Calculated properties

Tl2SeO3 [P-3] by r²SCAN -> r2SCAN-calculated ε_inf 4.59